Calculated properties

ScNiSb [P6_3/mmc]; r2SCAN; V_zz at the Ni nucleus 0.88 ×10²¹ V/m²; Ni-site field-gradient asymmetry parameter 0.00; abs(C_Q) for Ni 3.46 MHz; max. NQR freq. (Ni) 1.73 MHz; V_zz at the Sb nucleus 5.04 ×10²¹ V/m²; Sb-site field-gradient asymmetry parameter 0.00
Y3Mg3IrPd2 [P-62m]; r2SCAN; V_zz at the Pd nucleus 5.40 ×10²¹ V/m²; Pd-site field-gradient asymmetry parameter 0.00; abs(C_Q) for Pd 86.2 MHz; max. NQR freq. (Pd) 25.9 MHz
C6H7BrO4 [P-1]; r²SCAN+rVV10; V_zz at the Br nucleus 77.3 ×10²¹ V/m²; Br-site field-gradient asymmetry parameter 0.06; abs(C_Q) for Br 577 MHz; max. NQR freq. (Br) 289 MHz
Y2ZrRh2 [Immm]; r2SCAN; V_zz at the Rh nucleus 9.66 ×10²¹ V/m²; Rh-site field-gradient asymmetry parameter 0.11
BaAg2Te2 [Pnma]; r²SCAN+rVV10; V_zz at the Ba nucleus -4.45 ×10²¹ V/m²; Ba-site field-gradient asymmetry parameter 0.55; abs(C_Q) for Ba 25.4 MHz; max. NQR freq. (Ba) 13.3 MHz
BaPd2Ge [R-3m]; r2SCAN; V_zz at the Ba nucleus -16.9 ×10²¹ V/m²; Ba-site field-gradient asymmetry parameter 0.00; abs(C_Q) for Ba 96.6 MHz; max. NQR freq. (Ba) 48.3 MHz; V_zz at the Pd nucleus 9.63 ×10²¹ V/m²; Pd-site field-gradient asymmetry parameter 0.00
Sc4AsSe2 [Cmcm]; r2SCAN; V_zz at the As nucleus 10.5 ×10²¹ V/m²; As-site field-gradient asymmetry parameter 0.43; abs(C_Q) for As 78.6 MHz; max. NQR freq. (As) 40.5 MHz; V_zz at the Se nucleus -2.33 ×10²¹ V/m²; Se-site field-gradient asymmetry parameter 0.53
Ti2Ir3Al2 [R-3m]; r2SCAN; V_zz at the Ti nucleus -3.94 ×10²¹ V/m²; Ti-site field-gradient asymmetry parameter 0.00; abs(C_Q) for Ti 23.5 MHz; max. NQR freq. (Ti) 5.04 MHz; V_zz at the Al nucleus 2.16 ×10²¹ V/m²; Al-site field-gradient asymmetry parameter 0.00
Rb2TlMn2Cl7 [I4/mmm]; r²SCAN+U+rVV10; V_zz at the Mn nucleus -0.84 ×10²¹ V/m²; Mn-site field-gradient asymmetry parameter 0.00; abs(C_Q) for Mn 6.74 MHz; max. NQR freq. (Mn) 2.02 MHz
Y4GeS3 [R-3m]; r2SCAN; V_zz at the Ge nucleus 1.12 ×10²¹ V/m²; Ge-site field-gradient asymmetry parameter 0.00; abs(C_Q) for Ge 5.29 MHz; max. NQR freq. (Ge) 0.881 MHz
SrMg5Ni2 [Immm]; r2SCAN; V_zz at the Sr nucleus 5.55 ×10²¹ V/m²; Sr-site field-gradient asymmetry parameter 0.09; abs(C_Q) for Sr 40.9 MHz; max. NQR freq. (Sr) 6.81 MHz; V_zz at the Ni nucleus 0.44 ×10²¹ V/m²; Ni-site field-gradient asymmetry parameter 0.31
Y2Pt4InGe3 [P-4m2]; r2SCAN; V_zz at the Y nucleus 3.68 ×10²¹ V/m²; Y-site field-gradient asymmetry parameter 0.43; V_zz at the In nucleus -9.82 ×10²¹ V/m²; In-site field-gradient asymmetry parameter 0.00; abs(C_Q) for In 183 MHz; max. NQR freq. (In) 30.5 MHz
PbScPuO6 [P-31c]; r²SCAN+U; V_zz at the Pb nucleus -4.85 ×10²¹ V/m²; Pb-site field-gradient asymmetry parameter 0.01; V_zz at the Sc nucleus 1.87 ×10²¹ V/m²; Sc-site field-gradient asymmetry parameter 0.00; abs(C_Q) for Sc 9.96 MHz; max. NQR freq. (Sc) 2.13 MHz
Fr2Li2SiO4 [P-1]; r2SCAN; V_zz at the Si nucleus -1.77 ×10²¹ V/m²; Si-site field-gradient asymmetry parameter 0.99
Tm2O2(CN2) [P-3m1]; r2SCAN; V_zz at the N nucleus 1.56 ×10²¹ V/m²; N-site field-gradient asymmetry parameter 0.00; abs(C_Q) for N 0.772 MHz; max. NQR freq. (N) 0.579 MHz
La2Ga3Si [P-6m2]; r2SCAN; V_zz at the La nucleus 3.95 ×10²¹ V/m²; La-site field-gradient asymmetry parameter 0.00; abs(C_Q) for La 19.7 MHz; max. NQR freq. (La) 4.22 MHz; V_zz at the Si nucleus -2.79 ×10²¹ V/m²; Si-site field-gradient asymmetry parameter 0.00
RaPb2Br6 [P-31m]; r²SCAN+rVV10; V_zz at the Ra nucleus 4.39 ×10²¹ V/m²; Ra-site field-gradient asymmetry parameter 0.00; V_zz at the Pb nucleus 0.83 ×10²¹ V/m²; Pb-site field-gradient asymmetry parameter 0.00; V_zz at the Br nucleus -12.2 ×10²¹ V/m²; Br-site field-gradient asymmetry parameter 0.16
Cs5Cu3I2Cl6 [Cmcm]; r²SCAN+rVV10; V_zz at the I nucleus 23.4 ×10²¹ V/m²; I-site field-gradient asymmetry parameter 0.67; abs(C_Q) for I 390 MHz; max. NQR freq. (I) 109 MHz
ZrTa3C4 [I4/mmm]; r2SCAN; V_zz at the Zr nucleus 2.72 ×10²¹ V/m²; Zr-site field-gradient asymmetry parameter 0.00; abs(C_Q) for Zr 11.6 MHz; max. NQR freq. (Zr) 3.48 MHz
BaIr2Zn [R-3m]; r2SCAN; V_zz at the Ba nucleus -18.2 ×10²¹ V/m²; Ba-site field-gradient asymmetry parameter 0.00; abs(C_Q) for Ba 104 MHz; max. NQR freq. (Ba) 51.9 MHz; V_zz at the Zn nucleus 11.9 ×10²¹ V/m²; Zn-site field-gradient asymmetry parameter 0.00
Ag2MgNiF6 [Fm-3m]; r²SCAN+U; V_zz at the Ag nucleus 0.00 ×10²¹ V/m²; V_zz at the Mg nucleus 0.00 ×10²¹ V/m²; V_zz at the Ni nucleus 0.00 ×10²¹ V/m²; V_zz at the F nucleus 5.25 ×10²¹ V/m²; F-site field-gradient asymmetry parameter 0.00
BaSrPbO4 [Cmcm]; r2SCAN; V_zz at the Ba nucleus -9.29 ×10²¹ V/m²; Ba-site field-gradient asymmetry parameter 0.02; abs(C_Q) for Ba 53.0 MHz; max. NQR freq. (Ba) 26.5 MHz; V_zz at the Sr nucleus -6.30 ×10²¹ V/m²; Sr-site field-gradient asymmetry parameter 0.05
Mg3Au4Ga2 [C2/m]; r2SCAN; V_zz at the Ga nucleus 10.9 ×10²¹ V/m²; Ga-site field-gradient asymmetry parameter 0.15; abs(C_Q) for Ga 45.1 MHz; max. NQR freq. (Ga) 22.6 MHz
Zn4AsNI2 [I-4]; r2SCAN; V_zz at the Zn nucleus -15.9 ×10²¹ V/m²; Zn-site field-gradient asymmetry parameter 0.32; abs(C_Q) for Zn 46.8 MHz; max. NQR freq. (Zn) 13.8 MHz; V_zz at the As nucleus 2.07 ×10²¹ V/m²; As-site field-gradient asymmetry parameter 0.00